Simulation summary

Task: estimate the r2SCAN result for ordered Na$_{0.5}$Li$_{1.5}$RuO$_3$ (space group C2/m, No. 12).
Answer: convex hull distance ΔE$_{hull}$ 17 meV/atom, E$_{coh}$ 4.61 eV atom⁻¹, Fermi-level density of states 0.08 per eV per atom, band value of the electronic specific heat coefficient 1.14 mJ/(mol K²) and density ρ 5.02 g/cm^3

Q: What does r2SCAN give for YMgIr$_2$Ga$_2$ (space group P$\bar{3}$m1, No. 164)?
A: The convex hull distance ΔE$_{hull}$ is 18 meV/atom, the E$_{coh}$ is 5.02 eV atom⁻¹, the Fermi-level density of states is 0.21 per eV per atom, the band value of the electronic specific heat coefficient is 3.00 mJ/(mol K²), the density ρ is 10.02 g/cm^3 and the formation energy E$_f$ calculated with spin–orbit coupling (SOC) is -0.713 eV atom⁻¹.

Task: estimate the r2SCAN result for CsRu$_2$As$_2$ (space group I4/mmm, No. 139).
Answer: convex hull distance ΔE$_{hull}$ 0.0 meV/atom, E$_{coh}$ 4.30 eV atom⁻¹, Fermi-level density of states 0.56 per eV per atom, band value of the electronic specific heat coefficient 6.60 mJ/(mol K²) and density ρ 6.61 g/cm^3

Q: What does r2SCAN give for Zr$_3$Zn$_2$Ga (space group Cmmm, No. 65)?
A: The convex hull distance ΔE$_{hull}$ is 58 meV/atom, the E$_{coh}$ is 4.21 eV atom⁻¹, the Fermi-level density of states is 0.61 per eV per atom, the band value of the electronic specific heat coefficient is 8.70 mJ/(mol K²) and the density ρ is 7.12 g/cm^3.

Q: What does r2SCAN give for ThPt$_2$B$_2$C (space group I4/mmm, No. 139)?
A: The convex hull distance ΔE$_{hull}$ is 33 meV/atom, the E$_{coh}$ is 6.93 eV atom⁻¹, the Fermi-level density of states is 0.43 per eV per atom, the band value of the electronic specific heat coefficient is 6.06 mJ/(mol K²), the density ρ is 13.63 g/cm^3 and the formation energy E$_f$ calculated with spin–orbit coupling (SOC) is -0.702 eV atom⁻¹.

Task: estimate the r2SCAN result for La4Ir2Sn3Ge2 (space group C2/m).
Answer: convex hull distance ΔE$_{hull}$ 54 meV/atom, E$_{coh}$ 5.17 eV atom⁻¹, Fermi-level density of states 0.60 per eV per atom, band value of the electronic specific heat coefficient 15.5 mJ/(mol K²), density ρ 8.46 g/cm^3 and formation energy E$_f$ calculated with spin–orbit coupling (SOC) -0.847 eV atom⁻¹

Task: estimate the r2SCAN result for TaWIr2 (space group P4/mmm).
Answer: convex hull distance ΔE$_{hull}$ 67 meV/atom, E$_{coh}$ 8.02 eV atom⁻¹, Fermi-level density of states 0.63 per eV per atom, band value of the electronic specific heat coefficient 5.96 mJ/(mol K²), density ρ 20.29 g/cm^3 and formation energy E$_f$ calculated with spin–orbit coupling (SOC) -0.473 eV atom⁻¹

Q: What does r2SCAN give for FePt$_9$Sn$_2$ (space group P4/mmm, No. 123)?
A: The convex hull distance ΔE$_{hull}$ is 7 meV/atom, the E$_{coh}$ is 5.55 eV atom⁻¹, the Fermi-level density of states is 0.44 per eV per atom, the band value of the electronic specific heat coefficient is 12.4 mJ/(mol K²), the density ρ is 17.99 g/cm^3 and the formation energy E$_f$ calculated with spin–orbit coupling (SOC) is -0.321 eV atom⁻¹.

Task: estimate the r2SCAN result for WPd$_2$Au (space group P4/mmm, No. 123).
Answer: convex hull distance ΔE$_{hull}$ 26 meV/atom, E$_{coh}$ 4.96 eV atom⁻¹, Fermi-level density of states 0.48 per eV per atom, band value of the electronic specific heat coefficient 4.56 mJ/(mol K²), density ρ 15.76 g/cm^3 and formation energy E$_f$ calculated with spin–orbit coupling (SOC) -0.054 eV atom⁻¹

Q: What does r²SCAN+U give for Mn4Cu3HoO12 (space group Im-3)?
A: The convex hull distance ΔE$_{hull}$ is 6 meV/atom, the Fermi-level density of states is 0.14 per eV per atom, the band value of the electronic specific heat coefficient is 6.8 mJ/(mol K²), the density ρ is 6.69 g/cm^3 and the total magnetization excluding 4f moments is 10.00 μB per formula unit.

Q: What does r2SCAN give for Cs$_4$RbZn$_3$F$_{12}$ (space group Im$\bar{3}$m, No. 229)?
A: The convex hull distance ΔE$_{hull}$ is 26 meV/atom, the E$_{coh}$ is 3.62 eV atom⁻¹, the Fermi-level density of states is 0.22 per eV per atom, the band value of the electronic specific heat coefficient is 10.4 mJ/(mol K²) and the density ρ is 5.04 g/cm^3.

Task: estimate the r2SCAN result for LaVOTe$_2$ (space group C2/m, No. 12).
Answer: convex hull distance ΔE$_{hull}$ 58 meV/atom, E$_{coh}$ 5.08 eV atom⁻¹, Fermi-level density of states 0.38 per eV per atom, band value of the electronic specific heat coefficient 4.50 mJ/(mol K²), density ρ 6.64 g/cm^3 and formation energy E$_f$ calculated with spin–orbit coupling (SOC) -1.879 eV atom⁻¹